| compound | space group | method | result |
|---|---|---|---|
| Tl₅RhO₄ | C2/m | r2SCAN+rVV10 | convex hull distance ΔE_hull 23 meV per atom; cohesive energy 3.62 eV per atom; DOS at the Fermi level 0.24 per eV per atom; Sommerfeld constant without mass enhancement 5.6 mJ/(mol K²); ρ_calc 10.54 g/cm³; SOC-corrected formation energy -0.673 eV per atom |
| FeCoPd₄ | P4/mmm | r2SCAN | convex hull distance ΔE_hull 30 meV per atom; cohesive energy 4.39 eV per atom; DOS at the Fermi level 0.61 per eV per atom; Sommerfeld constant without mass enhancement 8.64 mJ/(mol K²); ρ_calc 10.7 g/cm³ |
| W5Ge3 | I4/mcm | r2SCAN | convex hull distance ΔE_hull 225 meV per atom; cohesive energy 6.21 eV per atom; DOS at the Fermi level 0.50 per eV per atom; Sommerfeld constant without mass enhancement 9.44 mJ/(mol K²); ρ_calc 15.62 g/cm³; SOC-corrected formation energy 0.251 eV per atom |
| Th6CoTl2 | P-62m | r2SCAN | convex hull distance ΔE_hull 0.0 meV per atom; cohesive energy 5.12 eV per atom; DOS at the Fermi level 1.06 per eV per atom; Sommerfeld constant without mass enhancement 22.41 mJ/(mol K²); ρ_calc 11.98 g/cm³; SOC-corrected formation energy -0.207 eV per atom |
| RuIr₇ | Fm-3m | r2SCAN | convex hull distance ΔE_hull 6 meV per atom; cohesive energy 7.05 eV per atom; DOS at the Fermi level 0.83 per eV per atom; Sommerfeld constant without mass enhancement 15.60 mJ/(mol K²); ρ_calc 21.26 g/cm³; SOC-corrected formation energy -0.032 eV per atom |
| kappa-phase Zr₉Mo₄Ni | - | r2SCAN | convex hull distance ΔE_hull 0.0 meV per atom; cohesive energy 5.73 eV per atom; DOS at the Fermi level 0.91 per eV per atom; Sommerfeld constant without mass enhancement 30.0 mJ/(mol K²); ρ_calc 7.42 g/cm³ |
| La₂Ir₅Cu₅ | Pmmm | r2SCAN | convex hull distance ΔE_hull 19 meV per atom; cohesive energy 5.62 eV per atom; DOS at the Fermi level 0.56 per eV per atom; Sommerfeld constant without mass enhancement 15.8 mJ/(mol K²); ρ_calc 13.12 g/cm³; SOC-corrected formation energy -0.381 eV per atom |
| La₂Mg₂Co₁₅ | R-3m | r2SCAN | convex hull distance ΔE_hull 89 meV per atom; cohesive energy 4.27 eV per atom; DOS at the Fermi level 0.81 per eV per atom; Sommerfeld constant without mass enhancement 36.1 mJ/(mol K²); ρ_calc 7.70 g/cm³ |
| CaRh2Ge2 | I4/mmm | r2SCAN | convex hull distance ΔE_hull 0.0 meV per atom; cohesive energy 5.01 eV per atom; DOS at the Fermi level 0.27 per eV per atom; Sommerfeld constant without mass enhancement 3.25 mJ/(mol K²); ρ_calc 7.27 g/cm³ |
| Y₃Fe₇Si₂ | R-3m | r2SCAN | convex hull distance ΔE_hull 93 meV per atom; cohesive energy 4.77 eV per atom; DOS at the Fermi level 0.45 per eV per atom; Sommerfeld constant without mass enhancement 12.7 mJ/(mol K²); ρ_calc 6.36 g/cm³ |
| Zr₂AuO | Cmcm | r2SCAN | convex hull distance ΔE_hull 115 meV per atom; cohesive energy 6.05 eV per atom; DOS at the Fermi level 0.53 per eV per atom; Sommerfeld constant without mass enhancement 4.96 mJ/(mol K²); ρ_calc 10.27 g/cm³; SOC-corrected formation energy -1.660 eV per atom |
| Sr₂Ca₃Pd₂ | C2/m | r2SCAN | convex hull distance ΔE_hull 23 meV per atom; cohesive energy 3.01 eV per atom; DOS at the Fermi level 0.43 per eV per atom; Sommerfeld constant without mass enhancement 7.07 mJ/(mol K²); ρ_calc 3.68 g/cm³ |
| La₃AuGa₂ | P4/mmm | r2SCAN | convex hull distance ΔE_hull 78 meV per atom; cohesive energy 4.16 eV per atom; DOS at the Fermi level 0.96 per eV per atom; Sommerfeld constant without mass enhancement 13.62 mJ/(mol K²); ρ_calc 7.76 g/cm³; SOC-corrected formation energy -0.686 eV per atom |
| Y₂CuAu₃Ge₄ | P-4m2 | r2SCAN | convex hull distance ΔE_hull 71 meV per atom; cohesive energy 4.29 eV per atom; DOS at the Fermi level 0.31 per eV per atom; Sommerfeld constant without mass enhancement 7.4 mJ/(mol K²); ρ_calc 9.69 g/cm³; SOC-corrected formation energy -0.522 eV per atom |
| TaV3Mo8 | Cmmm | r2SCAN | convex hull distance ΔE_hull 41 meV per atom; cohesive energy 5.69 eV per atom; DOS at the Fermi level 0.57 per eV per atom; Sommerfeld constant without mass enhancement 16.1 mJ/(mol K²); ρ_calc 10.03 g/cm³; SOC-corrected formation energy -0.103 eV per atom |
| Mg4Ag15Sn | P4/mmm | r2SCAN | convex hull distance ΔE_hull 13 meV per atom; cohesive energy 2.75 eV per atom; DOS at the Fermi level 0.32 per eV per atom; Sommerfeld constant without mass enhancement 15.4 mJ/(mol K²); ρ_calc 8.59 g/cm³; SOC-corrected formation energy -0.092 eV per atom |
| LiLaEuS3 | C2/m | r2SCAN | convex hull distance ΔE_hull 50 meV per atom; cohesive energy 4.96 eV per atom; DOS at the Fermi level 0.27 per eV per atom; Sommerfeld constant without mass enhancement 3.84 mJ/(mol K²); ρ_calc 4.57 g/cm³ |
| ScRhIr₂B₂ | Cmmm | r2SCAN | convex hull distance ΔE_hull 63 meV per atom; cohesive energy 6.72 eV per atom; DOS at the Fermi level 0.24 per eV per atom; Sommerfeld constant without mass enhancement 3.30 mJ/(mol K²); ρ_calc 12.03 g/cm³; SOC-corrected formation energy -0.689 eV per atom |
| Sr2CaRh4Sb3 | P-4m2 | r2SCAN | convex hull distance ΔE_hull 23 meV per atom; cohesive energy 4.29 eV per atom; DOS at the Fermi level 0.65 per eV per atom; Sommerfeld constant without mass enhancement 15.4 mJ/(mol K²); ρ_calc 7.37 g/cm³; SOC-corrected formation energy -0.777 eV per atom |
| LaNiRhSbP | P4/nmm | r2SCAN | convex hull distance ΔE_hull 23 meV per atom; cohesive energy 5.02 eV per atom; DOS at the Fermi level 0.40 per eV per atom; Sommerfeld constant without mass enhancement 4.65 mJ/(mol K²); ρ_calc 8.00 g/cm³; SOC-corrected formation energy -1.023 eV per atom |
| TmRuGa₃ | Pm-3m | r2SCAN | convex hull distance ΔE_hull 0.0 meV per atom; DOS at the Fermi level 0.30 per eV per atom; Sommerfeld constant without mass enhancement 3.55 mJ/(mol K²); ρ_calc 9.41 g/cm³ |
| Mn₄NiAl₅ | P4/mmm | r2SCAN | convex hull distance ΔE_hull 5 meV per atom; cohesive energy 3.94 eV per atom; DOS at the Fermi level 0.38 per eV per atom; Sommerfeld constant without mass enhancement 9.1 mJ/(mol K²); ρ_calc 5.12 g/cm³ |
| Hf₃RuAl₃Ge₂ | P-62m | r2SCAN | convex hull distance ΔE_hull 74 meV per atom; cohesive energy 5.53 eV per atom; DOS at the Fermi level 0.50 per eV per atom; Sommerfeld constant without mass enhancement 10.71 mJ/(mol K²); ρ_calc 9.41 g/cm³; SOC-corrected formation energy -0.652 eV per atom |
| La8AsSe4S3 | R-3m | r2SCAN+rVV10 | convex hull distance ΔE_hull 4 meV per atom; cohesive energy 5.86 eV per atom; DOS at the Fermi level 0.50 per eV per atom; Sommerfeld constant without mass enhancement 18.9 mJ/(mol K²); ρ_calc 6.09 g/cm³ |
| Ca3Au3Sn2 | Cmcm | r2SCAN | convex hull distance ΔE_hull 91 meV per atom; cohesive energy 3.61 eV per atom; DOS at the Fermi level 0.55 per eV per atom; Sommerfeld constant without mass enhancement 10.32 mJ/(mol K²); ρ_calc 7.93 g/cm³; SOC-corrected formation energy -0.742 eV per atom |
| Y5Rh19P12 | P-62m | r2SCAN | convex hull distance ΔE_hull 7 meV per atom; cohesive energy 5.69 eV per atom; DOS at the Fermi level 0.74 per eV per atom; Sommerfeld constant without mass enhancement 62.6 mJ/(mol K²); ρ_calc 8.57 g/cm³ |
| Mg₂NiIn | P6₃/mmc | r2SCAN | convex hull distance ΔE_hull 3 meV per atom; cohesive energy 2.79 eV per atom; DOS at the Fermi level 0.37 per eV per atom; Sommerfeld constant without mass enhancement 3.48 mJ/(mol K²); ρ_calc 5.03 g/cm³ |
| Ta₄FeCu | P4/mcc | r2SCAN | convex hull distance ΔE_hull 39 meV per atom; cohesive energy 6.73 eV per atom; DOS at the Fermi level 0.79 per eV per atom; Sommerfeld constant without mass enhancement 11.16 mJ/(mol K²); ρ_calc 14.74 g/cm³; SOC-corrected formation energy -0.008 eV per atom |
| Y3Pd2Al7 | R-3m | r2SCAN | convex hull distance ΔE_hull 0.0 meV per atom; cohesive energy 4.56 eV per atom; DOS at the Fermi level 0.44 per eV per atom; Sommerfeld constant without mass enhancement 12.5 mJ/(mol K²); ρ_calc 4.92 g/cm³ |
| MnCoNi₂ | I4/mmm | r2SCAN | convex hull distance ΔE_hull 84 meV per atom; cohesive energy 4.41 eV per atom; DOS at the Fermi level 0.66 per eV per atom; Sommerfeld constant without mass enhancement 6.24 mJ/(mol K²); ρ_calc 8.44 g/cm³ |
| Tl₃Cu₂PdBr₈ | P-3m1 | r2SCAN+rVV10 | convex hull distance ΔE_hull 57 meV per atom; cohesive energy 2.85 eV per atom; DOS at the Fermi level 0.29 per eV per atom; Sommerfeld constant without mass enhancement 9.5 mJ/(mol K²); ρ_calc 6.04 g/cm³; SOC-corrected formation energy -0.550 eV per atom |
| HfAlSi | Cmcm | r2SCAN | convex hull distance ΔE_hull 88 meV per atom; cohesive energy 5.36 eV per atom; DOS at the Fermi level 0.40 per eV per atom; Sommerfeld constant without mass enhancement 2.85 mJ/(mol K²); ρ_calc 7.65 g/cm³; SOC-corrected formation energy -0.490 eV per atom |